First-principles data

r²SCAN+rVV10 predicts that SiO2(100) [I-42d] on a β-KBiS2(10-14) substrate has a shortest distance across of 2.09 Å.
DFT (r2SCAN) gives rhombohedral In6TeO12 (R-3, #148) a bulk modulus of 171 GPa.
DFT (r2SCAN) gives tetragonal Sr2Rh6As5 (I4/mmm, #139) (remark: metallic, and in good metals electrons carry most of the heat) a bulk over shear modulus of 2.45, a longitudinal sound speed of 4.31 km/s, a transverse sound speed of 2.22 km/s, a mean sound speed of 2.48 km/s, a Debye temperature of 278 K and a minimum lattice thermal conductivity of 0.69 W/(m K).
DFT (r2SCAN) gives delta-Ni2Al3 (P-3m1, #164) a volume of 13.5 Å³ per atom.
DFT (r2SCAN) gives orthorhombic CaPa2F11 (Ibam, #72) a spin polarisation of current of 100 %.
DFT (r2SCAN) predicts that tetragonal Hf2TiPd2Al5 (P4/mbm, #127) has an interband ε2 (0.5 eV) of 75, an interband ε2 (0.75 eV) of 47, an interband ε2 (1 eV) of 33, an interband ε2 (1.25 eV) of 31, an interband ε2 (1.5 eV) of 32 and an interband ε2 (2 eV) of 21.
RPBE predicts that cubic V2RuOs(110) (Fm-3m, #225) has an adsorption energy of H by RPBE of -0.651 eV.
DFT (r2SCAN) gives half-Heusler YNiBi(100) (F-43m, #216) (YBi-terminated, with Ni beneath) a work function of 3.03 eV.